Computed values

Calculations on TaCBr (space group Pmmn, #59) with r2SCAN+rVV10 yield a volume of the unit cell (Z = 2) of 120.4 Å³ and a volume per atom of 20.06 Å³.

With DFT (LDA), we obtain for Ge4S3Te (space group Amm2, #38) (remark: doubtful: it relaxed to a cell whose proportions differ from the given one's by over 8%) a volume of the unit cell of 327.5 Å³, a number of formula units Z of 2 and a volume per atom of 20.47 Å³.